Calculated properties

At the r2SCAN level, VF2 (space group Pbca) (temperature: 300) shows a share of the heat-carrying phonons' scattering that is by four-phonon collisions at 300 K by the Boltzmann equation in r2SCAN of 6.7 % and a free path beyond which half of the heat is carried at 300 K by the Boltzmann equation in r2SCAN of 24.1 nm.